{"formula": "MgZn3Te4", "sg": "No. 121", "case": "carriers: holes", "xc": "a thermal average over PBEsol's bands (fitted to HSE06's, with spin-orbit coupling)", "m*_h,cond (HSE06 bands) [m_e]": 0.579}